First-principles data

Compound  Space group  Functional  Result
LiCuMg$_{2}$N$_{2}$  R3m, No. 160  r²SCAN  unit cell volume (hexagonal axes, Z = 3) 194.8 Å³
SrCa2O3  P-3m1  LDA  unit cell volume 85.03 Å³; number of formula units Z 1
Li$_{2}$ZrAlB$_{8}$  P6/mmm, No. 191  r²SCAN  unit cell volume 111.1 Å³; number of formula units Z 1
TiPdTe$_{4}$  P$\bar{3}$m1, No. 164  PBEsol  unit cell volume 151.5 Å³; number of atoms in the cell 6
Ga$_{2}$Te$_{3}$  R$\bar{3}$m, No. 166  PBE+D3(BJ)  unit cell volume (hexagonal axes, 15 atoms) 385.5 Å³; volume per atom 25.70 Å³
KNbS$_{3}$  R3m, No. 160  MACE-MPA-0+D3(BJ) (machine-learned potential)  unit cell volume (hexagonal axes) 348.0 Å³; number of formula units Z 3
TaN  P6$_{3}$/mmc, No. 194  AM05  unit cell volume 84.83 Å³; number of formula units Z 4
NiFeSe$_{4}$  P2/m, No. 10  r²SCAN  unit cell volume (6 atoms) 105.8 Å³